Calculated properties

## ScMoSnN (space group P-3m1, No. 164)
r²SCAN results
conventional cell volume: 126.7 Å³
number of atoms in the cell: 8
volume per atom: 15.84 Å³

## Au2MgGeS4 (space group I-42m)
MACE-MPA-0 (machine-learned potential) results
conventional cell volume: 361.0 Å³
number of atoms in the cell: 16

## ZrTi3Si3Ge (space group Pm)
PBEsol results
conventional cell volume: 124.1 Å³
number of atoms in the cell: 8

## LiV3O8 (space group P21/m)
AM05 results
conventional cell volume: 276.5 Å³
number of atoms in the cell: 24
volume per atom: 11.52 Å³

## TaNb2CN2 (space group P3m1, No. 156)
MACE-MPA-0 (machine-learned potential) results
conventional cell volume (Z = 1): 67.07 Å³
volume per atom: 11.18 Å³

## NaLiTe (space group Pnma)
LDA results
conventional cell volume: 274.8 Å³
number of formula units Z: 4

## AlWCN (space group P3m1, No. 156)
PBEsol results
conventional cell volume: 46.92 Å³
number of atoms in the cell: 4
volume per atom: 11.73 Å³

## Ba6Mn2N6O (space group R-3, No. 148)
HSE06 results
conventional cell volume (hexagonal axes, Z = 3): 936.7 Å³